{"compound": "La2In5Ge", "space_group": "#55", "method": "DFT (r2SCAN)", "width of the energy range where the principal components of Re ε differ in sign [eV]": 0.00, "mean interband ε″ (800–2500 nm)": 48}
{"compound": "Ni2Ga", "space_group": "#12", "method": "DFT (r2SCAN)", "width of the energy range where the principal components of Re ε differ in sign [eV]": 0.00, "mean interband ε″ (800–2500 nm)": 38}
{"compound": "Hf12Al3Sn", "space_group": "#123", "method": "DFT (r2SCAN)", "width of the energy range where the principal components of Re ε differ in sign [eV]": 0.00, "mean interband ε″ (800–2500 nm)": 50}
{"compound": "Y2Ag7Al3", "space_group": "#10", "method": "DFT (r2SCAN)", "width of the energy range where the principal components of Re ε differ in sign [eV]": 0.00, "mean interband ε″ (800–2500 nm)": 37}
{"compound": "CaPd4Al8", "space_group": "I4/mmm", "method": "DFT (r2SCAN)", "width of the energy range where the principal components of Re ε differ in sign [eV]": 0.00, "mean interband ε″ (800–2500 nm)": 39}
{"compound": "hexagonal YPdAl", "space_group": "P-62m", "method": "DFT (r2SCAN)", "width of the energy range where the principal components of Re ε differ in sign [eV]": 0.00, "mean interband ε″ (800–2500 nm)": 36}
{"compound": "Y2Ni2Ag", "space_group": "#127", "method": "DFT (r2SCAN)", "width of the energy range where the principal components of Re ε differ in sign [eV]": 0.00, "mean interband ε″ (800–2500 nm)": 40}
{"compound": "Ca2Cu4Ga3", "space_group": "#64", "method": "DFT (r2SCAN)", "width of the energy range where the principal components of Re ε differ in sign [eV]": 0.00, "mean interband ε″ (800–2500 nm)": 53}
{"compound": "Nb8Al", "space_group": "#69", "method": "DFT (r2SCAN)", "width of the energy range where the principal components of Re ε differ in sign [eV]": 0.00, "mean interband ε″ (800–2500 nm)": 84}
{"compound": "VCoNiIr", "space_group": "#47", "method": "DFT (r2SCAN)", "width of the energy range where the principal components of Re ε differ in sign [eV]": 0.00, "mean interband ε″ (800–2500 nm)": 53}
{"compound": "Ca3Zn4Ga2", "space_group": "C2/m", "method": "DFT (r2SCAN)", "width of the energy range where the principal components of Re ε differ in sign [eV]": 0.00, "mean interband ε″ (800–2500 nm)": 41}
{"compound": "LuRe2", "space_group": "P63/mmc", "method": "DFT (r2SCAN)", "width of the energy range where the principal components of Re ε differ in sign [eV]": 0.00, "mean interband ε″ (800–2500 nm)": 50}
{"compound": "Y4ZrAl5", "space_group": "P4/mmm", "method": "DFT (r2SCAN)", "width of the energy range where the principal components of Re ε differ in sign [eV]": 0.00, "mean interband ε″ (800–2500 nm)": 26}
{"compound": "YNiRh2Ga4", "space_group": "#166", "method": "DFT (r2SCAN)", "width of the energy range where the principal components of Re ε differ in sign [eV]": 0.00, "mean interband ε″ (800–2500 nm)": 39}
{"compound": "Zr3Ir2Zn", "space_group": "#123", "method": "DFT (r2SCAN)", "width of the energy range where the principal components of Re ε differ in sign [eV]": 0.00, "mean interband ε″ (800–2500 nm)": 37}
{"compound": "Mg5Ag6Ga", "space_group": "Immm", "method": "DFT (r2SCAN)", "width of the energy range where the principal components of Re ε differ in sign [eV]": 0.00, "mean interband ε″ (800–2500 nm)": 24}
{"compound": "PtAsS4", "space_group": "#12", "method": "r2SCAN+rVV10", "width of the energy range where the principal components of Re ε differ in sign [eV]": 0.31, "mean interband ε″ (800–2500 nm)": 2.9}
{"compound": "Ba3Au2Sn7", "space_group": "#65", "method": "DFT (r2SCAN)", "width of the energy range where the principal components of Re ε differ in sign [eV]": 0.00, "mean interband ε″ (800–2500 nm)": 44}
{"compound": "RhGa2Al6", "space_group": "#189", "method": "DFT (r2SCAN)", "width of the energy range where the principal components of Re ε differ in sign [eV]": 0.00, "mean interband ε″ (800–2500 nm)": 32}
{"compound": "SrLa3In4", "space_group": "#123", "method": "DFT (r2SCAN)", "width of the energy range where the principal components of Re ε differ in sign [eV]": 0.00, "mean interband ε″ (800–2500 nm)": 30}
{"compound": "SrRh12B6", "space_group": "#166", "method": "DFT (r2SCAN)", "width of the energy range where the principal components of Re ε differ in sign [eV]": 0.00, "mean interband ε″ (800–2500 nm)": 44}
{"compound": "IrPd3Al4", "space_group": "P4/mmm", "method": "DFT (r2SCAN)", "width of the energy range where the principal components of Re ε differ in sign [eV]": 0.00, "mean interband ε″ (800–2500 nm)": 20}
{"compound": "Zr2Ni2Ga", "space_group": "#71", "method": "DFT (r2SCAN)", "width of the energy range where the principal components of Re ε differ in sign [eV]": 0.00, "mean interband ε″ (800–2500 nm)": 45}
{"compound": "YAg2Au4Al", "space_group": "#166", "method": "DFT (r2SCAN)", "width of the energy range where the principal components of Re ε differ in sign [eV]": 0.00, "mean interband ε″ (800–2500 nm)": 45}
{"compound": "ordered Sr0.5Ca0.5Ge2", "space_group": "#71", "method": "DFT (r2SCAN)", "width of the energy range where the principal components of Re ε differ in sign [eV]": 0.40, "mean interband ε″ (800–2500 nm)": 21}
{"compound": "ScMg2Ag", "space_group": "#63", "method": "DFT (r2SCAN)", "width of the energy range where the principal components of Re ε differ in sign [eV]": 0.00, "mean interband ε″ (800–2500 nm)": 47}
{"compound": "Sc5Ir4Al", "space_group": "#123", "method": "DFT (r2SCAN)", "width of the energy range where the principal components of Re ε differ in sign [eV]": 0.00, "mean interband ε″ (800–2500 nm)": 43}
{"compound": "ZrPd8", "space_group": "#139", "method": "DFT (r2SCAN)", "width of the energy range where the principal components of Re ε differ in sign [eV]": 0.00, "mean interband ε″ (800–2500 nm)": 40}
{"compound": "La2Pt6P", "space_group": "#12", "method": "DFT (r2SCAN)", "width of the energy range where the principal components of Re ε differ in sign [eV]": 0.00, "mean interband ε″ (800–2500 nm)": 39}
{"compound": "Ba2Cu6P5", "space_group": "#139", "method": "DFT (r2SCAN)", "width of the energy range where the principal components of Re ε differ in sign [eV]": 0.00, "mean interband ε″ (800–2500 nm)": 18}
{"compound": "CaNi2B2", "space_group": "#15", "method": "DFT (r2SCAN)", "width of the energy range where the principal components of Re ε differ in sign [eV]": 0.00, "mean interband ε″ (800–2500 nm)": 35}
{"compound": "Ba5LaO6", "space_group": "C2/m", "method": "DFT (r2SCAN)", "width of the energy range where the principal components of Re ε differ in sign [eV]": 0.00, "mean interband ε″ (800–2500 nm)": 1.0}